Simulation summary

Y-Ru-In compound YRuIn5 in P4/mmm by SCAN → unit-cell volume (7 atoms) 157.4 Å³
Mg7FeO8 in Fm-3m by r2SCAN+U → unit-cell volume (Z = 4) 602.9 Å³, volume per atom 9.420 Å³
aluminum chromium tungsten oxide (AlCr2WO8) in Imm2 by PBE+U → unit-cell volume (24 atoms) 245.5 Å³
Ge2Si3C3Sn2 in P3m1 by rev-vdW-DF2 → unit-cell volume 166.7 Å³, number of atoms in the cell 10
Ca4OF6 in P42/nmc by r2SCAN meta-GGA → unit-cell volume (22 atoms) 316.6 Å³
Ni6GeSi in P4/mmm by r2SCAN meta-GGA → unit-cell volume (8 atoms) 85.68 Å³
Fe-Ru-Rh-Sn compound Fe4Ru5Rh3Sn4 in P-43m by r2SCAN meta-GGA → unit-cell volume 238.1 Å³, number of atoms in the cell 16
MoPt2-type VPt2 in Immm by DFT (PBEsol) → unit-cell volume (Z = 2) 85.04 Å³
CaRhIrP2 in P3221 by r2SCAN meta-GGA → unit-cell volume (Z = 3) 265.8 Å³
germanium(IV) selenide in P-3m1 by DFT-LDA → unit-cell volume 64.43 Å³, number of formula units Z 1, volume per atom 21.48 Å³
BeTi(BO3)2 in R-3 by r2SCAN meta-GGA → unit-cell volume (hexagonal axes, 30 atoms) 240.3 Å³
Hg2ScIn3Sn2S12 in C2/m by r2SCAN+rVV10 → unit-cell volume 1876 Å³, number of atoms in the cell 80
V-Mo compound VMo11 in Immm by PET-MAD-S 1.6 (machine-learned potential) → unit-cell volume (Z = 2) 373.0 Å³
Ce-Ni-In compound CeNi2In in Fm-3m by SevenNet-0 (machine-learned potential) → unit-cell volume (16 atoms) 284.1 Å³, volume per atom 17.76 Å³
trilithium niobate in P63/mmc by r2SCAN meta-GGA → unit-cell volume (16 atoms) 166.1 Å³, volume per atom 10.38 Å³
Co-Al-Ga compound Co2AlGa in P4/mmm by r2SCAN meta-GGA → unit-cell volume (4 atoms) 45.48 Å³
Ag2ZnSiS4 in I-4 by r2SCAN meta-GGA → unit-cell volume (16 atoms) 332.3 Å³
tin germanide (SnGe3) in P-3m1 by GFN1-xTB (tight binding) → unit-cell volume 210.5 Å³, number of atoms in the cell 8, volume per atom 26.31 Å³
Fe-Co-Pt-Ni compound Fe3CoPtNi in P3m1 by EAM (force field) → unit-cell volume 68.75 Å³, number of formula units Z 1
tantalum rhodium boride (TaRh2B4) in Immm by DFT-LDA → unit-cell volume (Z = 2) 129.1 Å³, volume per atom 9.221 Å³
Au-Ga-Sn compound Au2Ga2Sn in P63/mmc by PET-MAD-S 1.6 (machine-learned potential) → unit-cell volume 204.9 Å³, number of formula units Z 2, volume per atom 20.49 Å³
Eu2BS3Br in Ama2 by r2SCAN meta-GGA → unit-cell volume (28 atoms) 784.3 Å³, volume per atom 28.01 Å³
titanium cobalt vanadium silicide (Ti2CoVSi2) in R3m by SevenNet-0 (machine-learned potential) → unit-cell volume (hexagonal axes, 18 atoms) 255.6 Å³, volume per atom 14.20 Å³
cesium strontium uranium oxide (Cs2SrU2O7) in I4/mmm by r2SCAN+U → unit-cell volume 452.9 Å³, number of formula units Z 2, volume per atom 18.87 Å³
magnesium cadmium sulfide (MgCd3S4) in R3m by HSE06 hybrid DFT → unit-cell volume (hexagonal axes, 24 atoms) 595.2 Å³
Au-Cu-In compound Au4CuIn4 in I-42m by MACE-MPA-0 (machine-learned potential) → unit-cell volume 383.4 Å³, number of formula units Z 2
tin silicide (SnSi7) in Pmm2 by GFN1-xTB (tight binding) → unit-cell volume 183.6 Å³, number of formula units Z 1
TiFe2Si in Fm-3m by HSE06 hybrid DFT → unit-cell volume 177.5 Å³, number of atoms in the cell 16, volume per atom 11.10 Å³
barium oxide (BaO4) in C2/c by HSE12s → unit-cell volume 277.6 Å³, number of atoms in the cell 20
indium tin sulfide (In2SnS4) in Pnma by r2SCAN meta-GGA → unit-cell volume (Z = 4) 627.2 Å³
La4Se3SAt4 in Cm by HSE06+D3(BJ) → unit-cell volume 865.5 Å³, number of formula units Z 2
B1 silver monobromide by PET-OMAD-S (machine-learned potential) → unit-cell volume 182.9 Å³, number of formula units Z 4, volume per atom 22.86 Å³